According to DFT (r2SCAN), intermetallic LaRhSn₂ (No. 11) has a cell volume of 190.4 Å³ and a number of formula units Z of 2.
According to DFT (r2SCAN), RbCoCrF₆ (rubidium cobalt chromium fluoride) (No. 216) has a volume of the unit cell of 503.6 Å³, a number of atoms in the cell of 36 and a volume per atom of 13.99 Å³.
At the MACE-MPA-0+D3(BJ) (machine-learned potential) level, Ba2Ag2S2Se (C2/m) shows a unit-cell volume (Z = 2) of 393.9 Å³.
According to DFT-PBEsol, B2Sc3N5 (R3m) has a volume of the unit cell (hexagonal axes) of 324.3 Å³, a number of formula units Z of 3 and a volume per atom of 10.81 Å³.
At the AM05 level, B₄AsP₃ (No. 215) shows a unit cell volume (8 atoms) of 96.20 Å³ and a volume per atom of 12.03 Å³.
According to DFT-PBEsol, GaIn₃Ge₄O₁₄ (No. 166) has a unit-cell volume (hexagonal axes, 66 atoms) of 682.0 Å³.
At the DFT (r2SCAN) level, SrSmAlO₄ (strontium samarium aluminum oxide) (No. 63) shows a unit cell volume (Z = 4) of 339.9 Å³ and a volume per atom of 12.14 Å³.
According to DFT-PBEsol, TaSi₂ (tantalum silicide) (No. 191) has a cell volume V (Z = 1) of 43.44 Å³.
According to PET-OMat-S+D3(BJ) (machine-learned potential), SrCaH₄ (strontium calcium hydride) (No. 31) has a unit cell volume of 154.1 Å³ and a number of formula units Z of 2.
At the r2SCAN+rVV10 level, ordered Ga₀.₅Al₀.₅P (No. 115) shows a conventional cell volume (4 atoms) of 81.13 Å³.
At the DFT (r2SCAN) level, Al2SeO6 (P42/mnm) shows a unit cell volume of 159.7 Å³, a number of formula units Z of 2 and a volume per atom of 8.870 Å³.
According to DFT-PBEsol, intermetallic Rh₂Al₂Sn (No. 164) has a unit cell volume (5 atoms) of 83.00 Å³.
At the DFT-PBEsol level, intermetallic Mg₂RuPtCu₄ (No. 139) shows a unit cell volume of 212.6 Å³ and a number of atoms in the cell of 16.
According to HSEsol, TlCu₁₅Ga₁₆Te₃₂ (thallium copper gallium telluride) (No. 1) has a volume of the unit cell of 1734 Å³ and a number of formula units Z of 1.
At the DFT-PBEsol level, Pd2Au7Sn3 (P3m1) shows a conventional cell volume (Z = 1) of 214.8 Å³.
At the DFT-PBEsol level, Hf₃Si₃N₈ (No. 6) shows a cell volume of 183.4 Å³ and a number of atoms in the cell of 14.
At the MACE-MPA-0 (machine-learned potential) level, Ba₂BO₃Br (No. 150) shows a unit cell volume of 185.3 Å³ and a number of formula units Z of 1.
According to HISS, intermetallic Mg₂WPd₉ (No. 123) has a unit cell volume (12 atoms) of 181.1 Å³.
At the DFT (r2SCAN) level, intermetallic TaCo₆Ga₅ (No. 65) shows a volume of the conventional unit cell of 292.1 Å³, a number of atoms in the cell of 24 and a volume per atom of 12.17 Å³.
According to MACE-MPA-0 (machine-learned potential), CuAlTe₂ (copper aluminum telluride) (No. 160) has a volume of the conventional unit cell (hexagonal axes, 12 atoms) of 338.6 Å³.
At the MACE-MPA-0 (machine-learned potential) level, K4NiPdS4 (C2/m) shows a unit cell volume (20 atoms) of 484.4 Å³.
According to DFT-PBEsol, Li₄I₃Cl (No. 221) has a cell volume V of 190.4 Å³ and a number of formula units Z of 1.
According to PET-MAD-S 1.6 (machine-learned potential), ordered Sn₀.₅Si₀.₅O₂ (No. 30) has a conventional cell volume (12 atoms) of 117.1 Å³ and a volume per atom of 9.760 Å³.
According to SevenNet-l3i5+D3(BJ) (machine-learned potential), In₃Al₅Sb₄As₄ (No. 8) has a unit-cell volume of 900.3 Å³ and a number of atoms in the cell of 32.
At the DFT-PBEsol level, wurtzite InSb shows a cell volume of 137.5 Å³ and a number of formula units Z of 2.
According to PET-OMat-S (machine-learned potential), intermetallic Ti₃Zn₂Al (No. 10) has a cell volume V of 94.52 Å³ and a number of atoms in the cell of 6.
At the r2SCAN+rVV10 level, NiLaSbO₆ (No. 149) shows a volume of the unit cell (9 atoms) of 115.6 Å³.
According to DFT-PBE, ScGa₂AlN₄ (scandium gallium aluminum nitride) (No. 99) has a cell volume V of 79.94 Å³ and a number of atoms in the cell of 8.
According to r2SCAN+U, Cs₂MnAsO₇C (No. 11) has a volume of the unit cell of 457.2 Å³ and a number of formula units Z of 2.
According to r2SCAN+U, LiFe₂O₃ (lithium iron oxide) (No. 52) has a unit cell volume (24 atoms) of 271.2 Å³.
At the SevenNet-l3i5 (machine-learned potential) level, Ba₂UMnS₆ (barium uranium manganese sulfide) (No. 225) shows a unit-cell volume (Z = 4) of 964.5 Å³ and a volume per atom of 24.11 Å³.
At the DFT-PBEsol level, intermetallic Ta₂Nb₂Au (No. 12) shows a cell volume V (Z = 2) of 174.9 Å³ and a volume per atom of 17.49 Å³.